Calculated properties

1. LaIrP (P213): r²SCAN mean net atomic charge of La from Bader analysis 1.58 e, mean net atomic charge of Ir from Bader analysis -0.99 e, mean net atomic charge of P from Bader analysis -0.59 e
2. Ni25Si9 (P-3, #147): PBEsol, harmonic lowest Γ-point optical phonon frequency (PBEsol, negative if imaginary) -47 1/cm, highest Γ-point phonon frequency without LO-TO splitting (PBEsol) 427 1/cm, lowest phonon frequency at cell-doubling q-points (PBEsol, negative if imaginary) -34 1/cm, most negative phonon frequency (PBEsol, 0 if no imaginary modes) -47 1/cm, ω_max (PBEsol phonons) 427 1/cm
3. VTaMnO6 (P-31c, #163): r2SCAN+U band gap pressure coefficient -40.8 meV/GPa, calculated band gap volume deformation potential 4.92 eV, calculated logarithmic volume derivative of the minimum direct bandgap 4.98 eV, logarithmic volume derivative of the magnetic moment 0.18, bulk modulus 121 GPa
4. C8H10F2N6O3 (P-1, #2): r2SCAN+rVV10 average Bader volume of C 6.7 Å3, average Bader volume of H 2.9 Å3, average Bader volume of O 17.1 Å3, average Bader volume of N 14.6 Å3, average Bader volume of F 15.3 Å3